First-principles data

AgMoF6 in P-1 by r2SCAN+U shifted to the HSE06 gap => long-wavelength refractive index 1.74, clamped-ion dielectric permittivity ε(∞) 3.02, refractive index at a wavelength of 589 nm 1.95, Δn (long-wavelength limit) 0.094, Δn(589 nm) 0.229, absorption threshold for vertical transitions at α = 1 μm⁻¹ 2.11 eV